| compound | symmetry | functional | remark | result |
|---|---|---|---|---|
| rhodium orthovanadate (RhVO4) | P2/c | r2SCAN+U | - | cell volume (12 atoms) 118.6 Å³ |
| rubidium chlorate (RbClO3) | I-43m | DFT (PBE) | - | cell volume (40 atoms) 820.4 Å³; volume per atom 20.51 Å³ |
| IrYC | Pmmm | r2SCAN+rVV10 | - | cell volume (9 atoms) 148.0 Å³ |
| CsCl-type CaHg | Pm-3m | DFT (PBEsol) | - | cell volume 51.62 Å³; number of formula units Z 1 |
| Au3V | I4/mmm | hybrid DFT (HSE06) | not the ground state | cell volume 137.5 Å³; number of atoms in the cell 8 |
| C6H12N2O3 | P-1 | r2SCAN+rVV10 | - | cell volume 368.9 Å³; number of atoms in the cell 46; volume per atom 8.020 Å³ |
| ZnCd3S4 | I-42m | DFT (r2SCAN) | - | cell volume 380.5 Å³; number of formula units Z 2 |
| GaAlNAs | R3m | DFT (PBEsol) | - | cell volume (hexagonal axes, Z = 3) 197.9 Å³ |